DFT results

C6Ta5V (No. 12); r²SCAN; energy above the ground-state hull 19 meV/atom; energy of cohesion 8.17 eV per atom; total DOS at the Fermi energy 0.30 per eV per atom; unrenormalized Sommerfeld coefficient γ_0 8.4 mJ/(mol K²); D_calc 13.09 g/cm³; formation energy with SOC -0.649 eV per atom